Calculated properties

Q: What does DFT-LDA give for an atomically thin sheet of SnS2 (2L, parallel, top-layer S over bottom-layer Sn)?
A: The interlayer binding energy of the bilayer is 0.147 J/m^2.

Q: What does DFT-LDA give for an atomically thin sheet of MoSe2 (two stacked monolayers, same orientation, selenium over hollow sites)?
A: The interlayer binding energy of the bilayer is 0.218 J/m^2.

Q: What does PBE+D3(BJ) give for an atomically thin sheet of InGaSSe (two monolayers stacked with a 180° twist, selenium over hollow sites)?
A: The interlayer binding energy of the bilayer is 0.290 J/m^2.